First-principles data

Compound; Symmetry; System; Functional; Remark; Result; experiment
L12 MnNi3; -; uniaxial strain ∥ [110]: +2%; PET-OMat-S (machine-learned potential); -; lowest zone-centre optic mode frequency (negative when imaginary) 198.1 cm-1; -
Ti3Al; I4/mmm, tetragonal; -; PET-OMAD-S (machine-learned potential); -; heat of formation -0.26 eV/atom; Ti3Al (P63/mmc): formation enthalpy = -100.4 kJ/mol (300 K)
NaBaP3O6N3H3; C2/m, monoclinic; -; r2SCAN; -; "square root of the per-axis mean-square displacement (MSD) of Na at 298 K 0.152 Å; square root of the per-axis mean-square displacement (MSD) of Ba at 298 K 0.093 Å; square root of the per-axis mean-square displacement (MSD) of P at 298 K 0.093 Å; square root of the per-axis mean-square displacement (MSD) of O at 298 K 0.120 Å; square root of the per-axis mean-square displacement (MSD) of N at 298 K 0.104 Å; square root of the per-axis mean-square displacement (MSD) of H at 298 K 0.177 Å"; -
Sr5Ga2Sb; I4/mcm, tetragonal; -; r2SCAN; -; total spin magnetization with SOC 2.28 μB per formula unit; -
AgNi4Se8; F-43m, cubic; -; r2SCAN; -; cell volume per atom 20.2 Å³ per atom; -
Ca4(CN2)N2; Pnma; at 300 K; r2SCAN; -; median group speed of heat-conducting phonon modes 3.0 km/s; -
Sr4Al3Sn; Pmm2; -; r2SCAN; -; "average Bader volume of Sr 23.8 Å^3; average Bader volume of Al 41.7 Å^3; average Bader volume of Sn 51.9 Å^3"; -
perovskite NaSbO3; Pnma; at 600 K; r2SCAN; -; "frequency at 50% cumulative lattice thermal conductivity for 100 nm grains 100 cm-1; frequency at 90% cumulative lattice thermal conductivity for 100 nm grains 362 cm-1"; -
Ruddlesden–Popper NaSmTiO4; P4/nmm, tetragonal; -; HSE06; 4f levels left out; calculated minimum vertical gap between the valence and conduction bands 4.28 eV; -
ceria (CeO2); -; Cr interstitial; DD-RSH-CAM; -; "zero-phonon line (ZPL) for electron capture at q = +4 3.59 eV; reorganisation energy λ for electron capture by a centre of charge +4 1.29 eV; mean phonon energy Eph for capture of an electron by the +4 charge state 70 meV; S (Huang–Rhys, lower bound) for e⁻ capture at q = +4 18.4; classical electron capture barrier for charge state +4 1.03 eV; PL peak position for radiative electron capture by the +4 charge state 2.30 eV"; -
Na8TiAs4; Fd-3m; -; r2SCAN; -; "phonon free energy at 50 K 27 meV atom⁻¹; phonon free energy at 100 K 23 meV atom⁻¹; phonon free energy at 200 K 3 meV atom⁻¹; phonon free energy at 298 K -29 meV atom⁻¹; phonon free energy at 600 K -171 meV atom⁻¹; phonon free energy at 1000 K -417 meV atom⁻¹"; -
K2AsOF5; I4mm, tetragonal; -; r²SCAN shifted to the HSE06 gap; -; "static refractive index n(0) 1.45; electronic contribution to the dielectric constant 2.11; optical constant n at 589 nm 1.46; static electronic birefringence 0.029; birefringence at 589 nm 0.030; νd 80"; -